Q: What does HSE06 give for Sc4Sb3Se (space group Pm-3m) (on the lattice of Sc4As3Se)?
A: The computed band gap is 0.00 eV.

Task: estimate the r2SCAN+D3(BJ) result for a nanosheet of HfVS2Se2 (space group C2/m) (layer count 1).
Answer: computed band gap 0.00 eV

Q: What does HSE06 give for Sc4AuC2Bi (space group P-6m2)?
A: The computed band gap is 0.00 eV.

Task: estimate the HSE06 result for Fr2KSmF6 (space group Fm-3m) (remark: 4f levels left out).
Answer: computed band gap 8.17 eV

Q: What does r²SCAN give for Y6GaAl2 (space group Immm)?
A: The computed band gap is 0.00 eV.

Task: estimate the HSE06 result for Ti3Sn7O20 (space group Cmmm).
Answer: computed band gap 3.70 eV

Q: What does HSE06 give for Lu2Ti6O15 (space group Cmmm)?
A: The computed band gap is 2.74 eV.

Task: estimate the HSE06 result for a statistically disordered mixed crystal of Mg0.667Ni0.333Ta2O6 (space group P4_2/mnm).
Answer: computed band gap 4.44 eV

Q: What does HSE06 give for CdBeSe2 (space group Pna2_1)?
A: The computed band gap is 2.87 eV.

Task: estimate the r²SCAN result for Zr3PbC2Bi (space group P2/m).
Answer: computed band gap 0.00 eV

Q: What does HSE06 give for Eu3AsSe2 (space group Immm)?
A: The computed band gap is 0.00 eV.

Task: estimate the HSE06 result for SrCaNI (space group P-3m1) (-1% biaxial strain parallel to (0001)).
Answer: computed band gap 3.09 eV